First-principles data

Within HSE06, Mg₃FeAl₁₂Si₄O₂₄(BO₃)₄ (space group Pm, No. 6) is found to have a sizes of the largest moments within atomic spheres (Fe) of 3.40 μB.
Cs₃VCl₆·4H₂O (space group Immm, No. 71) was studied in HSE06, where its sizes of the largest moments within atomic spheres (V) equals 1.54 μB.